Imma NiFe2O4(101) [spinel (111)] on 4H SiC(10-10) | r2SCAN+rVV10 with HSE06 band edges | valence-band offset (film minus the substrate): -0.40 eV | conduction-band offset (film minus the substrate): -1.02 eV
GdPtSb (F-43m) | r²SCAN | density of states effective mass for electrons: 0.051 m_e | conduction-band effective DOS at 300 K: 2.9e+17 cm^-3 | gap to the next-higher conduction band in the same spin channel: 0.60 eV | mh*: 0.26 m_e | hole density-of-states effective mass: 0.70 m_e | effective density of states in the valence band at 300 K: 1.5e+19 cm^-3